Simulation summary

Calculations on Ti6CoIn2 (P-62m) with DFT-r2SCAN (remark: metallic, and in good metals electrons carry most of the heat) yield a longitudinal speed of sound of 5.19 km s⁻¹, a transverse elastic wave velocity v_t of 2.57 km s⁻¹, an average sound velocity of 2.88 km s⁻¹, a Debye temperature θ_D of 330 K and a minimum lattice thermal conductivity of 0.85 W/m-K.
With DFT-r2SCAN, we obtain for La2Pt3InGe4 (P-4m2) (remark: metallic, and in good metals electrons carry most of the heat) a longitudinal speed of sound of 4.01 km s⁻¹, an average sound velocity of 2.15 km s⁻¹, a Debye temperature θ_D of 235 K and a minimum lattice thermal conductivity of 0.59 W/m-K.
Calculations on La4Rh7P6 (Im-3m) with DFT-r2SCAN (remark: metallic, and in good metals electrons carry most of the heat) yield a longitudinal speed of sound of 4.67 km s⁻¹, a transverse elastic wave velocity v_t of 2.11 km s⁻¹, an average sound velocity of 2.38 km s⁻¹, a Debye temperature θ_D of 271 K and a minimum lattice thermal conductivity of 0.73 W/m-K.